Computed values

SrAg2Zn2 (I4/mmm) | PET-OMAD-S (machine-learned potential) | conventional cell volume: 208.2 Å³ | number of formula units Z: 2 | volume per atom: 20.82 Å³
Nb11V (Cmmm) | PBEsol | conventional cell volume: 411.9 Å³ | number of atoms in the cell: 24
Cu2NiSn3S8 (R-3m) | r2SCAN | conventional cell volume (hexagonal axes): 824.0 Å³ | number of formula units Z: 3
Ca5ZnO6 (C2/m) | r²SCAN+rVV10 | conventional cell volume: 311.0 Å³ | number of atoms in the cell: 24
CaGaN (P4/nmm) | r2SCAN | conventional cell volume: 95.22 Å³ | number of formula units Z: 2
wurtzite ZnSe (P63mc) | LDA | conventional cell volume: 89.00 Å³ | number of atoms in the cell: 4
Hg3S2Se (R3m) | SevenNet-0 (machine-learned potential) | conventional cell volume (hexagonal axes, Z = 3): 510.0 Å³ | volume per atom: 28.33 Å³
chalcopyrite AgAlS2 | B1WC | conventional cell volume (16 atoms): 330.1 Å³
Ni6CuB3 (P63mc) | PBE | conventional cell volume: 187.0 Å³ | number of atoms in the cell: 20
TaNbCr3Mn (R3m) | MACE-MPA-0 (machine-learned potential) | conventional cell volume (hexagonal axes, 18 atoms): 246.9 Å³
Mg2(BO3)F (Pnma) | PBE0 | conventional cell volume: 272.4 Å³ | number of formula units Z: 4
SnI2 (R-3m) | rVV10 | conventional cell volume (hexagonal axes): 745.2 Å³ | number of formula units Z: 6
HgSn4SeTe4 (I4mm) | HISS | conventional cell volume (Z = 2): 610.7 Å³
BaPtSn3 (I4mm) | LAK | conventional cell volume: 284.7 Å³ | number of formula units Z: 2
K2HgSnSe4 (I-42m) | r²SCAN+rVV10 | conventional cell volume (Z = 2): 448.5 Å³
BeZnHg3Te5 (Pm) | PBEsol | conventional cell volume: 613.1 Å³ | number of atoms in the cell: 20
ScAl3O6 (Cm) | PBEsol | conventional cell volume: 207.3 Å³ | number of atoms in the cell: 20
InGa2AlO6 (P63/mcm) | r2SCAN | conventional cell volume: 225.2 Å³ | number of formula units Z: 2
CrCu3 (I4/mmm) | LDA | conventional cell volume (8 atoms): 91.71 Å³ | volume per atom: 11.46 Å³
livingstonite HgSb4S8 | HSE06+D3 | conventional cell volume: 2360 Å³ | number of atoms in the cell: 104
Pb2SnCd2S5 (R3m) | TPSS | conventional cell volume (hexagonal axes, 30 atoms): 711.6 Å³ | volume per atom: 23.72 Å³
MgCdSe2 (P-4m2) | HSE06 | conventional cell volume: 110.4 Å³ | number of formula units Z: 1 | volume per atom: 27.60 Å³
AuNi2Sn3 (P63/mmc) | r2SCAN | conventional cell volume (12 atoms): 224.3 Å³
Ga8Te4Se3S (P3m1) | PBE+D3(BJ) | conventional cell volume: 427.5 Å³ | number of formula units Z: 1